r2SCAN+rVV10 predicts that Cu7S4 (Pnma) has a unit cell volume (Z = 4) of 658.2 Å³.